Calculated properties

Calculations on TlYbZnCl7 (space group P-1) with DFT-r2SCAN yield a conventional cell volume of 1178 Å³, a number of formula units Z of 4 and a volume per atom of 29.44 Å³.

With MACE-MPA-0 (machine-learned potential), we obtain for Sr2ZrTiO6 (space group I4/m) a conventional cell volume of 266.3 Å³ and a number of atoms in the cell of 20.

Calculations on MgMn2Ge2 (space group I4/mmm) with DFT-r2SCAN yield a conventional cell volume (Z = 2) of 175.8 Å³.

With r2SCAN+rVV10, we obtain for AcAgS2 (space group R-3m) a conventional cell volume (hexagonal axes) of 403.1 Å³ and a number of atoms in the cell of 12.

With DFT (LDA), we obtain for Ba2HfReO6 (space group P4/mmm) a conventional cell volume (Z = 1) of 133.2 Å³.

Calculations on HfSi2N4 (space group Cc) with DFT-PBE yield a conventional cell volume (Z = 4) of 304.1 Å³.

With DFT-PBEsol, we obtain for Sc3HfTiN4 (space group C2/m) a conventional cell volume (Z = 4) of 437.1 Å³ and a volume per atom of 12.14 Å³.

With HSE06+D3(BJ), we obtain for V2O5 (space group P-1) a conventional cell volume (14 atoms) of 179.0 Å³.

With PBE+D3(BJ), we obtain for InTe (space group P-6m2) a conventional cell volume (8 atoms) of 281.5 Å³ and a volume per atom of 35.19 Å³.

Calculations on Cd5TeS4 (space group I-4m2) with HSE06+D3 yield a conventional cell volume of 522.8 Å³ and a number of formula units Z of 2.

Calculations on FeIn2TiO6 (space group P-6m2) with PET-OMat-S (machine-learned potential) yield a conventional cell volume of 124.3 Å³ and a number of formula units Z of 1.

Calculations on α-TiNBr (space group Pmmn) with PBE+D2 yield a conventional cell volume (Z = 2) of 110.2 Å³.

Calculations on In2NiF4 (space group I4/mmm) with PET-OMat-S (machine-learned potential) (remark: not the ground state) yield a conventional cell volume of 239.8 Å³ and a number of atoms in the cell of 14.

With DFT (LDA), we obtain for ScInN2 (space group R-3m) a conventional cell volume (hexagonal axes, 12 atoms) of 139.1 Å³.

Calculations on AuSbTe (space group Pca21) with DFT-r2SCAN yield a conventional cell volume of 356.6 Å³, a number of atoms in the cell of 12 and a volume per atom of 29.72 Å³.

With CHGNet 0.3.0 (machine-learned potential), we obtain for Pb2ZrTiO6 (space group P4mm) a conventional cell volume (10 atoms) of 143.5 Å³.